DFT results

| crystal | symmetry | theory | result |
|---|---|---|---|
| Ag3PdF6 | P21/c | r2SCAN meta-GGA | second-order elastic constant C44 10.3 GPa; second-order elastic constant C55 7.4 GPa; second-order elastic constant C66 11.9 GPa; second-order elastic constant C15 -3.6 GPa; second-order elastic constant C25 -4.4 GPa; second-order elastic constant C35 4.0 GPa |
| Co11CuO16 | P2/m | r²SCAN+U | second-order elastic constant C11 346 GPa; second-order elastic constant C12 126 GPa; second-order elastic constant C13 178 GPa; second-order elastic constant C22 343 GPa; second-order elastic constant C23 173 GPa; second-order elastic constant C33 296 GPa |
| C34H24N6O10Zn2 | P-1 | r²SCAN+rVV10 | second-order elastic constant C24 8.9 GPa; second-order elastic constant C25 -0.6 GPa; second-order elastic constant C26 -0.4 GPa; second-order elastic constant C34 17.4 GPa; second-order elastic constant C35 -2.8 GPa; second-order elastic constant C36 -3.8 GPa |
| LuN | Fm-3m | r2SCAN meta-GGA | second-order elastic constant C11 391 GPa; second-order elastic constant C12 83.4 GPa; second-order elastic constant C44 155 GPa |
| Cu2RhCa2 | Immm | r2SCAN meta-GGA | second-order elastic constant C44 22.0 GPa; second-order elastic constant C55 12.5 GPa; second-order elastic constant C66 52.3 GPa |
| ScNiSi3 | Cmmm | r2SCAN meta-GGA | second-order elastic constant C44 72.0 GPa; second-order elastic constant C55 72.4 GPa; second-order elastic constant C66 96.9 GPa |
| ZrPdAgZn | F-43m | r2SCAN meta-GGA | second-order elastic constant C11 152 GPa; second-order elastic constant C12 128 GPa; second-order elastic constant C44 24.6 GPa |
| BiAgYb | P63mc | r²SCAN+rVV10 | second-order elastic constant C11 97.2 GPa; second-order elastic constant C12 65.6 GPa; second-order elastic constant C13 32.8 GPa; second-order elastic constant C33 73.1 GPa; second-order elastic constant C44 33.7 GPa |
| Zn4V2O9 | P21 | r2SCAN meta-GGA | second-order elastic constant C44 37.9 GPa; second-order elastic constant C55 38.4 GPa; second-order elastic constant C66 30.5 GPa; second-order elastic constant C15 12.5 GPa; second-order elastic constant C25 10.8 GPa; second-order elastic constant C35 4.3 GPa |
| HfNiPt2 | P4/mmm | r2SCAN meta-GGA | second-order elastic constant C11 347 GPa; second-order elastic constant C12 175 GPa; second-order elastic constant C13 173 GPa; second-order elastic constant C33 360 GPa; second-order elastic constant C44 124 GPa; second-order elastic constant C66 143 GPa |
| Sb5Se8 | F-43m | r²SCAN+rVV10 | second-order elastic constant C11 37.3 GPa; second-order elastic constant C12 29.5 GPa; second-order elastic constant C44 4.2 GPa |
| In2IrSr2 | C2/m | r2SCAN meta-GGA | second-order elastic constant C46 3.0 GPa |
| C10H18N2O8Zn | P21/c | r²SCAN+rVV10 | second-order elastic constant C11 34.4 GPa; second-order elastic constant C12 11.9 GPa; second-order elastic constant C13 18.1 GPa; second-order elastic constant C22 32.0 GPa; second-order elastic constant C23 14.0 GPa; second-order elastic constant C33 41.2 GPa |
| GaZn3Hf4 | Pmm2 | r2SCAN meta-GGA | second-order elastic constant C11 182 GPa; second-order elastic constant C12 98.6 GPa; second-order elastic constant C13 95.4 GPa; second-order elastic constant C22 218 GPa; second-order elastic constant C23 69.2 GPa; second-order elastic constant C33 204 GPa |
| SrAg2GeTe4 | I222 | r²SCAN+rVV10 | second-order elastic constant C44 12.8 GPa; second-order elastic constant C55 14.4 GPa; second-order elastic constant C66 15.0 GPa |
| AuAg3Sr4 | Pmm2 | r2SCAN meta-GGA | second-order elastic constant C44 20.6 GPa; second-order elastic constant C55 16.2 GPa; second-order elastic constant C66 18.2 GPa |
| Cr3Sr8N8 | C2/m | r2SCAN meta-GGA | second-order elastic constant C11 102 GPa; second-order elastic constant C12 40.6 GPa; second-order elastic constant C13 29.6 GPa; second-order elastic constant C22 132 GPa; second-order elastic constant C23 43.7 GPa; second-order elastic constant C33 113 GPa |
| PdY2 | Pnma | r2SCAN meta-GGA | second-order elastic constant C11 85.7 GPa; second-order elastic constant C12 45.9 GPa; second-order elastic constant C13 51.1 GPa; second-order elastic constant C22 92.3 GPa; second-order elastic constant C23 52.5 GPa; second-order elastic constant C33 102 GPa |
| Cu2PtSc | Pmmn | r2SCAN meta-GGA | second-order elastic constant C44 59.2 GPa; second-order elastic constant C55 27.3 GPa; second-order elastic constant C66 37.0 GPa |
| DyB2C2 | P4/mbm | r2SCAN meta-GGA | second-order elastic constant C11 535 GPa; second-order elastic constant C12 214 GPa; second-order elastic constant C13 44.0 GPa; second-order elastic constant C33 239 GPa; second-order elastic constant C44 98.2 GPa; second-order elastic constant C66 184 GPa |
| AlIn2MnS6 | C2/c | r2SCAN meta-GGA | second-order elastic constant C11 109 GPa; second-order elastic constant C12 45.3 GPa; second-order elastic constant C13 41.9 GPa; second-order elastic constant C22 138 GPa; second-order elastic constant C23 51.4 GPa; second-order elastic constant C33 110 GPa |
| Ag2Sr3Ge4 | C2/m | r2SCAN meta-GGA | second-order elastic constant C44 35.1 GPa; second-order elastic constant C55 36.2 GPa; second-order elastic constant C66 33.4 GPa; second-order elastic constant C15 -9.7 GPa; second-order elastic constant C25 -12.2 GPa; second-order elastic constant C35 -14.0 GPa |
| LaSbO4 | C2/c | r2SCAN meta-GGA | second-order elastic constant C11 278 GPa; second-order elastic constant C12 73.0 GPa; second-order elastic constant C13 110 GPa; second-order elastic constant C22 178 GPa; second-order elastic constant C23 99.0 GPa; second-order elastic constant C33 227 GPa |
| CeCr2B6 | Immm | r2SCAN meta-GGA | second-order elastic constant C11 486 GPa; second-order elastic constant C12 125 GPa; second-order elastic constant C13 97.6 GPa; second-order elastic constant C22 454 GPa; second-order elastic constant C23 154 GPa; second-order elastic constant C33 549 GPa |
| MgSc3C4 | Immm | r2SCAN meta-GGA | second-order elastic constant C11 242 GPa; second-order elastic constant C12 66.7 GPa; second-order elastic constant C13 75.1 GPa; second-order elastic constant C22 379 GPa; second-order elastic constant C23 49.6 GPa; second-order elastic constant C33 327 GPa |
| Au2La3Si4 | C2/m | r2SCAN meta-GGA | second-order elastic constant C46 -6.0 GPa |
| NbO2 | P-1 | r2SCAN meta-GGA | second-order elastic constant C11 244 GPa; second-order elastic constant C12 119 GPa; second-order elastic constant C13 121 GPa; second-order elastic constant C22 172 GPa; second-order elastic constant C23 98.9 GPa; second-order elastic constant C33 275 GPa |
| Pd3Cu3Au2 | Pmmm | r2SCAN meta-GGA | second-order elastic constant C44 61.1 GPa; second-order elastic constant C55 78.4 GPa; second-order elastic constant C66 66.0 GPa |
| Ba4P2O | I4/mmm | r²SCAN+rVV10 | second-order elastic constant C11 96.0 GPa; second-order elastic constant C12 20.7 GPa; second-order elastic constant C13 25.0 GPa; second-order elastic constant C33 85.7 GPa; second-order elastic constant C44 18.0 GPa; second-order elastic constant C66 21.2 GPa |
| Sn3MgCu2S8 | R-3m | r2SCAN meta-GGA | second-order elastic constant C11 147 GPa; second-order elastic constant C12 54.1 GPa; second-order elastic constant C13 37.9 GPa; second-order elastic constant C33 107 GPa; second-order elastic constant C44 30.6 GPa; second-order elastic constant C14 11.4 GPa |
| GaV4C2S | P-6m2 | r2SCAN meta-GGA | second-order elastic constant C11 348 GPa; second-order elastic constant C12 87.9 GPa; second-order elastic constant C13 139 GPa; second-order elastic constant C33 319 GPa; second-order elastic constant C44 153 GPa |
| Au4Ag5Ge | P4/mmm | r2SCAN meta-GGA | second-order elastic constant C11 157 GPa; second-order elastic constant C12 89.3 GPa; second-order elastic constant C13 104 GPa; second-order elastic constant C33 136 GPa; second-order elastic constant C44 5.9 GPa; second-order elastic constant C66 15.9 GPa |